Q: What does r²SCAN give for Sc$_2$Ir$_5$P$_2$ (space group P4/mmm)?
A: The E_above_hull is 0.0 meV/atom, the E$_{coh}$ is 6.58 eV/atom, the DOS at E$_F$ is 0.33 per eV per atom, the bare electronic specific heat coefficient γ is 6.93 mJ/(mol K²), the D$_{calc}$ is 13.66 g/cm³ and the formation energy E$_f$ calculated with spin–orbit coupling (SOC) is -0.953 eV/atom.

Q: What does r²SCAN give for Pd$_8$Sn$_2$Bi (space group C2/m)?
A: The E_above_hull is 50 meV/atom, the E$_{coh}$ is 4.17 eV/atom, the DOS at E$_F$ is 0.41 per eV per atom, the bare electronic specific heat coefficient γ is 10.7 mJ/(mol K²), the D$_{calc}$ is 11.53 g/cm³ and the formation energy E$_f$ calculated with spin–orbit coupling (SOC) is -0.363 eV/atom.

Q: What does r2SCAN+rVV10 give for RbCu$_3$Se$_2$ (space group P$\bar{3}$m1)?
A: The entropy of lattice vibrations at 50 K is 50.4 J/(mol K), the entropy of lattice vibrations at 100 K is 114.0 J/(mol K), the entropy of lattice vibrations at 200 K is 200.4 J/(mol K), the entropy of lattice vibrations at 298 K is 256.2 J/(mol K), the entropy of lattice vibrations at 600 K is 358.2 J/(mol K) and the entropy of lattice vibrations at 1000 K is 434.4 J/(mol K).

Task: estimate the r²SCAN result for KUO3I (space group P21/m).
Answer: entropy of lattice vibrations at 50 K 36.0 J/(mol K), entropy of lattice vibrations at 100 K 82.2 J/(mol K), entropy of lattice vibrations at 200 K 151.2 J/(mol K), entropy of lattice vibrations at 298 K 199.2 J/(mol K), entropy of lattice vibrations at 600 K 294.0 J/(mol K) and entropy of lattice vibrations at 1000 K 368.4 J/(mol K)

Task: estimate the r²SCAN result for ScRu$_2$Al (space group Imm2).
Answer: E_above_hull 72 meV/atom, E$_{coh}$ 5.62 eV/atom, DOS at E$_F$ 0.52 per eV per atom, bare electronic specific heat coefficient γ 4.92 mJ/(mol K²) and D$_{calc}$ 7.59 g/cm³

Q: What does r2SCAN, harmonic give for Ag$_4$Cd$_3$Al (space group P4/mmm)?
A: The ratio of the frequencies just above and just below the lowest phonon gap in r2SCAN (1 for a gapless spectrum) is 1.29, the zero-point energy (r2SCAN) is 20.1 meV/atom and the r²SCAN-calculated S$_{vib}$ at 298 K is 357.6 J/(mol K).

Q: What does PBEsol+DMFT give for the (110) surface of Nb2MoCo (space group Fm-3m) (6.6 Å film)?
A: The γ is 13.496 mJ/(mol K²).

Q: What does PBEsol+DMFT give for Co2HfSi2 (space group I4/mmm)?
A: The γ is 7.365 mJ/(mol K²).

Task: estimate the r2SCAN, quasi-harmonic to first order, at constant pressure, with the electrons' part, if any result for SrRh$_5$As$_2$ (space group Immm).
Answer: heat capacity at constant pressure at room temperature (r2SCAN) 196.8 J/(mol K)

Q: What does r²SCAN give for CoPt$_5$Bi (space group P4/mmm)?
A: The E_above_hull is 67 meV/atom, the E$_{coh}$ is 5.15 eV/atom, the DOS at E$_F$ is 0.60 per eV per atom, the bare electronic specific heat coefficient γ is 9.87 mJ/(mol K²), the D$_{calc}$ is 17.06 g/cm³ and the formation energy E$_f$ calculated with spin–orbit coupling (SOC) is -0.036 eV/atom.

Task: estimate the r²SCAN result for miassite (Rh$_{17}$S$_{15}$).
Answer: E_above_hull 0.0 meV/atom, E$_{coh}$ 4.83 eV/atom, DOS at E$_F$ 0.44 per eV per atom, bare electronic specific heat coefficient γ 33.6 mJ/(mol K²) and D$_{calc}$ 7.53 g/cm³
Experimentally, it has a Sommerfeld coefficient of 110.02 mJ/(mol K²).

Task: estimate the r²SCAN result for Zr$_5$VAu$_2$ (space group P$\bar{4}$m2).
Answer: E_above_hull 31 meV/atom, E$_{coh}$ 5.32 eV/atom, DOS at E$_F$ 0.57 per eV per atom, bare electronic specific heat coefficient γ 10.72 mJ/(mol K²), D$_{calc}$ 9.35 g/cm³ and formation energy E$_f$ calculated with spin–orbit coupling (SOC) -0.356 eV/atom

Q: What does r²SCAN give for BaCaPd2As2 (space group P-3m1)?
A: The E_above_hull is 7 meV/atom, the E$_{coh}$ is 4.07 eV/atom, the DOS at E$_F$ is 0.66 per eV per atom, the bare electronic specific heat coefficient γ is 9.30 mJ/(mol K²) and the D$_{calc}$ is 6.31 g/cm³.

Q: What does r²SCAN give for LaCu2In (space group Pmma)?
A: The E_above_hull is 35 meV/atom, the E$_{coh}$ is 3.86 eV/atom, the DOS at E$_F$ is 0.73 per eV per atom, the bare electronic specific heat coefficient γ is 6.92 mJ/(mol K²) and the D$_{calc}$ is 7.64 g/cm³.

Q: What does r²SCAN give for La$_8$CoRhIr$_2$ (space group P2/m)?
A: The E_above_hull is 46 meV/atom, the E$_{coh}$ is 5.13 eV/atom, the DOS at E$_F$ is 0.72 per eV per atom, the bare electronic specific heat coefficient γ is 20.4 mJ/(mol K²), the D$_{calc}$ is 6.98 g/cm³ and the formation energy E$_f$ calculated with spin–orbit coupling (SOC) is -0.464 eV/atom.

Q: What does r²SCAN give for ScCu$_4$Zn$_4$ (space group I4/mmm)?
A: The E_above_hull is 110 meV/atom, the E$_{coh}$ is 2.94 eV/atom, the DOS at E$_F$ is 0.35 per eV per atom, the bare electronic specific heat coefficient γ is 7.38 mJ/(mol K²) and the D$_{calc}$ is 7.56 g/cm³.

Task: estimate the r²SCAN result for Sr$_2$Mg$_{15}$Zn$_2$ (space group R$\bar{3}$m).
Answer: E_above_hull 61 meV/atom, E$_{coh}$ 1.72 eV/atom, DOS at E$_F$ 0.45 per eV per atom, bare electronic specific heat coefficient γ 19.9 mJ/(mol K²) and D$_{calc}$ 2.38 g/cm³

Task: estimate the r²SCAN result for LaZr$_2$Ag (space group P4mm).
Answer: E_above_hull 102 meV/atom, E$_{coh}$ 4.58 eV/atom, DOS at E$_F$ 0.83 per eV per atom, bare electronic specific heat coefficient γ 7.80 mJ/(mol K²) and D$_{calc}$ 7.13 g/cm³

Q: What does r²SCAN give for CrGePO (space group P4/nmm)?
A: The E_above_hull is 459 meV/atom, the E$_{coh}$ is 4.07 eV/atom, the DOS at E$_F$ is 0.16 per eV per atom, the bare electronic specific heat coefficient γ is 1.52 mJ/(mol K²) and the D$_{calc}$ is 4.12 g/cm³.

Q: What does r²SCAN give for D022 NbPd$_3$?
A: The entropy of lattice vibrations at 50 K is 10.8 J/(mol K), the entropy of lattice vibrations at 100 K is 45.2 J/(mol K), the entropy of lattice vibrations at 200 K is 101.2 J/(mol K), the entropy of lattice vibrations at 298 K is 138.4 J/(mol K), the entropy of lattice vibrations at 600 K is 206.4 J/(mol K) and the entropy of lattice vibrations at 1000 K is 257.2 J/(mol K).

Task: estimate the r2SCAN+rVV10 result for EuYbInS$_4$ (space group Pnma).
Answer: E_above_hull 4 meV/atom, E$_{coh}$ 4.58 eV/atom, DOS at E$_F$ 1.19 per eV per atom, bare electronic specific heat coefficient γ 19.60 mJ/(mol K²), D$_{calc}$ 5.11 g/cm³ and formation energy E$_f$ calculated with spin–orbit coupling (SOC) -1.800 eV/atom

Task: estimate the r2SCAN+rVV10 result for C2H2N8O3Pb (space group C2/c).
Answer: entropy of lattice vibrations at 50 K 30 J/(mol K), entropy of lattice vibrations at 100 K 82 J/(mol K), entropy of lattice vibrations at 200 K 168 J/(mol K), entropy of lattice vibrations at 298 K 240 J/(mol K), entropy of lattice vibrations at 600 K 416 J/(mol K) and entropy of lattice vibrations at 1000 K 581 J/(mol K)

Task: estimate the r²SCAN result for α-zirconium monosilicide (ZrSi) (space group Pnma).
Answer: specific heat (300 K) 0.374 J/(g K) and electronic heat capacity 0.4 J/(mol K)

Task: estimate the r2SCAN+rVV10 result for AgSe$_3$I (space group Pmna).
Answer: molar heat capacity at constant volume at 50 K 66.0 J/(mol K), molar heat capacity at constant volume at 100 K 97.5 J/(mol K), molar heat capacity at constant volume at 200 K 116.0 J/(mol K), molar heat capacity at constant volume at 298 K 120.5 J/(mol K), molar heat capacity at constant volume at 600 K 123.5 J/(mol K) and molar heat capacity at constant volume at 1000 K 124.5 J/(mol K)